Computed values

formula; space group; system; theory; absolute Seebeck coefficient S(T = 300 K) at doping level N = 1e+18 cm⁻³ [μV K⁻¹]; absolute Seebeck coefficient S(T = 300 K) at doping level N = 1e+19 cm⁻³ [μV K⁻¹]
Hg2CdSeS2; Cmc21, No. 36; n-type conduction; HSE06 with spin–orbit coupling; -180; -58